First-principles data

With PBEsol+DMFT, we obtain for LaTiP2 in #166 (lattice fixed to that of LaScP2) an electronic heat capacity coefficient γ of 8.436 mJ/(mol K²).
With PBEsol+DMFT, we obtain for the (100) surface of Co2Ni3Al2 in #12 (7.5 Å thick layer) an electronic heat capacity coefficient γ of 95.34 mJ/(mol K²).
Calculations on TaNi2B4 in Immm with PBEsol+DMFT yield an electronic heat capacity coefficient γ of 6.839 mJ/(mol K²).
With PBEsol+DMFT, we obtain for CoB (cobalt monoboride) in #62 an electronic heat capacity coefficient γ of 0.610 mJ/(mol K²). In the lab, it shows a Sommerfeld coefficient of 0.66 mJ/(mol K²).